First-principles data

## Cu$_{2}$InSn in No. 25
DFT-r2SCAN results
convex hull distance ΔE$_{hull}$: 64 meV/atom
E$_{coh}$: 3.33 eV per atom
N(E$_{F}$): 0.38 per eV per atom
band-structure Sommerfeld coefficient γ$_{band}$: 3.60 mJ/(mol K²)
calculated density: 8.03 g cm⁻³
ΔH$_{f}$ (incl. SOC): 0.033 eV per atom

## Pd$_{2}$Cu$_{9}$Au in No. 123
DFT-r2SCAN results
convex hull distance ΔE$_{hull}$: 1 meV/atom
E$_{coh}$: 3.97 eV per atom
N(E$_{F}$): 0.28 per eV per atom
band-structure Sommerfeld coefficient γ$_{band}$: 8.0 mJ/(mol K²)
calculated density: 10.79 g cm⁻³
ΔH$_{f}$ (incl. SOC): -0.089 eV per atom

## FeCo2Ni in P4/mmm
DFT-r2SCAN results
convex hull distance ΔE$_{hull}$: 66 meV/atom
E$_{coh}$: 4.75 eV per atom
N(E$_{F}$): 0.71 per eV per atom
band-structure Sommerfeld coefficient γ$_{band}$: 6.72 mJ/(mol K²)
calculated density: 8.81 g cm⁻³

## Ra2EuWO6 in Fm-3m
DFT-r2SCAN results
convex hull distance ΔE$_{hull}$: 0.0 meV/atom
E$_{coh}$: 5.97 eV per atom
N(E$_{F}$): 0.22 per eV per atom
band-structure Sommerfeld coefficient γ$_{band}$: 5.1 mJ/(mol K²)
calculated density: 9.12 g cm⁻³
ΔH$_{f}$ (incl. SOC): -2.958 eV per atom